Simulation summary

r²SCAN gives PaB4 (space group No. 127) a magnetic moment per atom of 0.00 μ_B/atom.